According to SOGGA, ordered Ti$_2$Se$_{0.5}$S$_{0.5}$ in P-6m2, No. 187 has a formation energy per atom of -0.93 eV atom⁻¹.
According to r2SCAN with HSE06 band edges, an Al$_\text{Si}$ center in petedunnite (CaO$_6$Si$_2$Zn) (growth conditions giving the lowest defect formation energy) has a ΔE$_f$(q = +2) with the Fermi energy at the VBM of 1.05 eV, a ΔE$_f$(q = 0) with the Fermi energy at the VBM of 1.74 eV and a ΔE$_f$(q = -1) with the Fermi energy at the VBM of 3.46 eV.